Simulation summary

| Crystal | Symmetry | Case | Functional | Remark | Result | experimental value |
|---|---|---|---|---|---|---|
| Ta6RhIr | Pm-3 | - | DFT-r2SCAN | - | highest phonon energy 34 meV | - |
| tetrasodium uranyl tricarbonate (Na4UO2(CO3)3) | Cc | - | DFT-r2SCAN | - | hole Frohlich coupling 25.4; mean longitudinal polar phonon 43 meV | - |
| pucherite (bismuth vanadium tetraoxide) | - | Sn on the Bi site, growth conditions giving the lowest defect formation energy | r2SCAN with HSE06 band edges | - | formation energy with Fermi level at valence band top (charge -1) 3.77 eV | - |
| V4CrAl3 | Pmmn | - | DFT-r2SCAN | - | nearest neighbours (V–V) 2.51 Å; nearest neighbours (V–Al) 2.64 Å; nearest neighbours (V–Cr) 2.65 Å | - |
| DyCuOSe | P4/nmm | - | DFT-HSE06 | - | net moment 1.25 μB per atom | - |
| wurtzite beryllium monoxide | - | - | DFT-r2SCAN | - | density 3.03 g/cm³; energy above competing phases -2964 meV/atom; cohesive energy 6.30 eV/atom | density 3.02 g/cm³ (theoretical density), cohesive energy 6.12 eV per atom (heats of formation) |
| LuSc5N6 | P-3m1 | - | DFT-PBEsol | - | volume 11.4 Å³ per atom | - |
| Hg6Cu | R-3m | - | DFT-HSE06 | - | calculated band gap 0.00 eV | - |
| BaCrO4 | Pnma | (001) surface, ending in O over O and Ba | DFT-r2SCAN | - | outer atoms move out from slab middle (O) 0.03 Å | - |
| P6/mmm NbB2(0001) on Cmcm CaSO4(001) | - | - | r2SCAN+rVV10 with HSE06 band edges | this method failed a lab check: a barrier's change between two metals on one substrate | electron barrier 3.10 eV; hole barrier 5.12 eV | - |
| K3LuCl6 | R-3 | - | r2SCAN+rVV10 | - | energy above hull 25 meV/atom; cohesive energy 3.98 eV/atom; density 2.72 g/cm³ | - |
| ordered Mg0.25Cd0.25Hg0.5Te | Cm | - | DFT-PBEsol | - | lowest optical phonon at the zone centre (negative if imaginary) 21.98 cm⁻¹ | - |
| inverse trirutile Cr2WO6 | P42/mnm | (110) surface | DFT-r2SCAN | - | surface semilocal electron affinity 5.53 eV; surface semilocal ionisation energy 6.73 eV | - |
| anti-Ruddlesden–Popper Ca4Bi2O | - | - | DFT-PBEsol | - | volume 25.8 Å³ per atom | - |
| TlHgAsS3 | Cmce | - | r2SCAN+rVV10 | - | rms displacement at 298 K (As, a) 0.145 Å; rms displacement at 298 K (As, b) 0.131 Å; rms displacement at 298 K (As, c) 0.125 Å; rms displacement at 298 K (S, a) 0.132 Å; rms displacement at 298 K (S, b) 0.152 Å; rms displacement at 298 K (S, c) 0.134 Å | - |
| Cu3O2(BO3) | P2_1/c | - | DFT-r2SCAN | - | volume 10.0 Å³ per atom | - |
| ScTi2Sn | Cmcm | - | DFT-r2SCAN | - | volume 20.5 Å³ per atom | - |
| La3Mg7In2 | R-3m | - | DFT-r2SCAN | - | volume 27.2 Å³ per atom | - |
| Fe14O15 | P-1 | evaluated at temperature T = 600 K | r2SCAN+U | - | cubic forces at classical thermal displacements percent of harmonic 27; four phonon percent of heat carrying phonons scattering 9 | - |
| Ca2Rh3Ni | R-3m | -2% uniaxial strain along [1-100] | WC | - | density of states within about 0.2 eV of the Fermi level 0.913 states/eV per atom | - |
| non-crystalline ZrO2-Ta2O5-Lu2O3 (molar ratio 83.7:12.2:4.1) | - | - | r2SCAN+rVV10 | a learned potential made the glass | mean Born charge (Lu) 3.97 e; mean Born charge (O) -2.53 e; mean Born charge (Ta) 5.74 e; mean Born charge (Zr) 5.19 e | - |
| InAl2P3 | Imm2 | 1 GPa | DFT-HSE06 | - | calculated smallest direct gap 2.331 eV | - |
| ordered YPt2Ge1.5Si0.5 | P-4m2 | - | DFT-r2SCAN | - | field gradient Vzz (Y) 1.33 ×10²¹ V/m²; field gradient's asymmetry (Y) 0.40; field gradient's asymmetry (Si) 0.00 | - |
| MgIn2HfO6 | R3 | evaluated at temperature T = 600 K | DFT-r2SCAN | - | lattice thermal conductivity 3.6 W/(m K); isotopically pure lattice thermal conductivity 3.7 W/(m K); lattice thermal conductivity in 100 nm grains 2.5 W/(m K); lattice thermal diffusivity 1.1 mm²/s; isochoric heat capacity 3.20 MJ/(m³ K); heat capacity weighted anharmonic linewidth percent of frequency 4.4 | - |